DFT results

CrTi$_{2}$ZrN$_{4}$ (space group R3m, #160)
functional: MACE-MPA-0 (machine-learned potential)
cell volume V (hexagonal axes): 238.9 Å³
number of formula units Z: 3

osbornite (TiN)
functional: DFT (LDA)
cell volume V (Z = 4): 72.71 Å³

Ti$_{4}$Si$_{3}$Pd (space group P4/mmm, #123)
functional: DFT-PBEsol
cell volume V (Z = 1): 113.9 Å³
volume per atom: 14.24 Å³

NaGaTe2 (space group R3m)
functional: DFT-r2SCAN
cell volume V (hexagonal axes, 12 atoms): 384.8 Å³

Ce$_{2}$SbON (space group I$\bar{4}$m2, #119)
functional: DFT-r2SCAN
cell volume V: 201.0 Å³
number of formula units Z: 2

Li$_{2}$AgPb (space group Fm$\bar{3}$m, #225)
functional: DFT-PBE
cell volume V (Z = 4): 296.6 Å³

heterogenite-3R (CoO$_{2}$H)
functional: DFT-HSE06
cell volume V (hexagonal axes, Z = 3): 89.88 Å³

WRu (space group Pmma)
functional: BLYP
cell volume V (4 atoms): 62.56 Å³
volume per atom: 15.64 Å³

WVN2 (space group Imm2)
functional: PET-OMat-S (machine-learned potential)
cell volume V (Z = 2): 76.05 Å³

InGa2Al2Sb5 (space group R3m)
functional: PET-MAD-S 1.6 (machine-learned potential)
cell volume V (hexagonal axes): 910.5 Å³
number of formula units Z: 3

Sr$_{4}$NiWO$_{8}$ (space group Cmmm, #65)
functional: DFT-r2SCAN
cell volume V (28 atoms): 386.7 Å³

BaPtP (space group P$\bar{6}$m2, #187)
functional: DFT-PBEsol
cell volume V (Z = 1): 70.42 Å³
volume per atom: 23.47 Å³

Al3P2As (space group I-4m2)
functional: vdW-DF2
cell volume V: 277.0 Å³
number of formula units Z: 2
volume per atom: 23.09 Å³

KVBr6 (space group I-4)
functional: r2SCAN+rVV10
cell volume V (Z = 2): 494.7 Å³

Ga$_{3}$SeS$_{2}$ (space group P$\bar{1}$, #2)
functional: rVV10
remark: doubtful: it relaxed to a cell whose proportions differ from the given one's by over 8%
cell volume V (Z = 2): 283.4 Å³

Mn4Fe3Rh2 (space group P-3m1)
functional: DFT-r2SCAN
cell volume V: 240.8 Å³
number of formula units Z: 2